DFT results

ZrTa₂Ge₃ (P1̄), spin-unpolarized | DFT-r2SCAN | density ρ: 10.58 g/cm³ | cohesive energy: 6.02 eV per atom | DOS at E_F: 0.261 per eV per atom
BaMo2O4 (P21212) | r2SCAN+U | density ρ: 5.99 g/cm³ | decomposition energy ΔE_d (compound minus competing phases): 56 meV/atom
beta-InSe | r2SCAN+rVV10 | density ρ: 5.44 g/cm³ | decomposition energy ΔE_d (compound minus competing phases): -41 meV/atom | cohesive energy: 3.33 eV per atom; vs experiment: density = 5.55 g/cm³ (hexagonal)
a-SiTaAlOxNy (Si:Ta:Al = 45:38:17, O:N = 62:38) | a learned potential | density ρ: 4.966 g/cm³ | number density n: 73.318 atoms/nm³ | mean cation co-ordination number: 4.477
Cs2Pt3HfTe6 (R-3m) | r2SCAN+rVV10 | density ρ: 7.59 g/cm³ | decomposition energy ΔE_d (compound minus competing phases): 126 meV/atom | cohesive energy: 4.20 eV per atom
Ca₂Cu₂Te₃ (C2/m) | DFT-r2SCAN | density ρ: 5.08 g/cm³ | decomposition energy ΔE_d (compound minus competing phases): 38 meV/atom | cohesive energy: 3.77 eV per atom
CuIn₂WO₄ (P1̄) | DFT-r2SCAN | density ρ: 8.18 g/cm³ | decomposition energy ΔE_d (compound minus competing phases): 88 meV/atom | cohesive energy: 4.99 eV per atom | DOS at E_F: 0.09 per eV per atom
ScCoBi₇ (P3) | r2SCAN+rVV10 | density ρ: 9.35 g/cm³ | decomposition energy ΔE_d (compound minus competing phases): 83 meV/atom | cohesive energy: 3.11 eV per atom | DOS at E_F: 0.30 per eV per atom
CsSnI₃ (I4/mcm) | DFT-HSE06 | density ρ: 4.383 g/cm³ | average distance from each atom to its closest neighbor: 3.317 angstrom | lattice parameter along the a axis: 8.716 angstrom | cell length c: 12.61 angstrom | ⟨d⟩ from the I site to its 2 NNs: 3.147 angstrom
Sr₂LaYO₈ (Cm) | DFT-PBEsol | density ρ: 4.869 g/cm³ | average distance from each atom to its closest neighbor: 1.971 angstrom | lattice parameter along the a axis: 14.37 angstrom | b: 3.920 angstrom | cell length c: 6.931 angstrom | angle between the a and c axes of the conventional cell: 112.0 °
L12 NbCo₃ | DFT-r2SCAN | density ρ: 9.596 g/cm³ | average distance from each atom to its closest neighbor: 2.546 angstrom | lattice parameter along the a axis: 3.600 angstrom | average distance between Nb and its 12 nearest neighbours: 2.546 angstrom
Sr₂NiNbO₆ (I4/m) | DFT-r2SCAN | density ρ: 5.86 g/cm³ | decomposition energy ΔE_d (compound minus competing phases): 5 meV/atom | cohesive energy: 5.86 eV per atom | DOS at E_F: 0.10 per eV per atom